Calculated properties

1. Ru2MnGe in Fm-3m: BEEF-vdW heat of formation -0.29 eV/atom
2. Co3As in Fm-3m: r2SCAN meta-GGA heat of formation 0.07 eV/atom
3. manganese iron nickel boride (Mn<sub>2</sub>FeNiB<sub>2</sub>) in Fmm2: r2SCAN meta-GGA heat of formation -0.21 eV/atom
4. CsRbCa<sub>2</sub>Bi<sub>2</sub> intermetallic in P4mm: BLYP heat of formation -0.83 eV/atom
5. potassium indium titanium chloride (KIn<sub>2</sub>TiCl<sub>6</sub>) in R3: DFT (PBEsol) heat of formation -1.36 eV/atom
6. InGa<sub>4</sub>PAs<sub>4</sub> in Cm: r²SCAN+D3(BJ)+SOC (remark: doubtful: it includes the strain energy of another functional's geometry) heat of formation -0.43 eV/atom
7. CdHg<sub>2</sub>In<sub>3</sub>Sb<sub>3</sub>S<sub>3</sub> in Cm: PET-OMAD-S+D3(BJ) (machine-learned potential) heat of formation -0.17 eV/atom
8. TiF<sub>3</sub>Cl in Pm-3m: LAK heat of formation -2.75 eV/atom